First-principles data

DFT-PBEsol run on antifluorite magnesium stannide finished: unit cell volume (12 atoms) = 306.4 Å³